Calculated properties

| Compound | Space group | Method | Result |
|---|---|---|---|
| SnTi2O6 | C2 | PBEsol | shortest Ti nearest-neighbour distance 1.803 angstrom; maximum distance from Ti to its first-shell neighbors 1.816 angstrom |
| Sc3AlN | Pm-3m | r2SCAN | net magnetic moment μ 0.00 μB per atom |